DFT results

HSE06 run on KPrS2 (space group R-3m) (remark: 4f levels left out) finished: calculated band gap = 3.12 eV
OFR2 run on Al3Ga4N4P3 (space group Imm2) (remark: doubtful: the gap is so narrow that the bands may be crossed or inverted) finished: calculated band gap = 0.07 eV